| crystal | symmetry | functional | lowest zone-center optical phonon frequency (negative if imaginary) [cm^-1] | mean high-frequency relative permittivity | static refractive index n(0) averaged over directions | signed birefringence (nε − nω) |
|---|---|---|---|---|---|---|
| cubic H6 Li2 Pd1 | Fm-3m, cubic | GGA-PBEsol | 210.1 | 5.034 | 2.244 | 0.000 |